DFT results

According to r2SCAN+rVV10, Ho2Sb5 in P21/m has a Ho 5d electron count per atom (filled states) of 2.2, a centre of gravity of the occupied Ho 5d states with respect to the Fermi energy of -2.65 eV, a Sb 5s electron count per atom (filled states) of 1.6, a centre of gravity of the occupied Sb 5s states with respect to the Fermi energy of -9.31 eV, a Sb 5p electron count per atom (filled states) of 3.4 and a centre of gravity of the occupied Sb 5p states with respect to the Fermi energy of -2.86 eV.
According to r²SCAN, orthorhombic Sc3Co2Si3 in Cmcm has a Sc 3d electron count per atom (filled states) of 1.9, a centre of gravity of the occupied Sc 3d states with respect to the Fermi energy of -2.11 eV, a Co 3d electron count per atom (filled states) of 8.0, a centre of gravity of the occupied Co 3d states with respect to the Fermi energy of -2.05 eV, a Si 3p electron count per atom (filled states) of 3.2 and a centre of gravity of the occupied Si 3p states with respect to the Fermi energy of -3.18 eV.
According to r²SCAN, LaCu6Zn6 in Immm has a La 5d electron count per atom (filled states) of 3.0, a centre of gravity of the occupied La 5d states with respect to the Fermi energy of -2.38 eV, a La 4f electron count per atom (filled states) of 0.2, a centre of gravity of the occupied La 4f states with respect to the Fermi energy of -2.23 eV, a Cu 3d electron count per atom (filled states) of 9.8 and a centre of gravity of the occupied Cu 3d states with respect to the Fermi energy of -3.19 eV.
At the r2SCAN+rVV10 level, rhombohedral Th2H2TeS2 in R-3m shows a Th 6d electron count per atom (filled states) of 2.4, a Th 5f electron count per atom (filled states) of 0.6, a barycentre of the filled part of the Th 5f band referenced to the valence band edge Ev of -0.99 eV, a H 1s electron count per atom (filled states) of 1.1, a barycentre of the filled part of the H 1s band referenced to the valence band edge Ev of -2.55 eV and a Te 5s electron count per atom (filled states) of 1.6.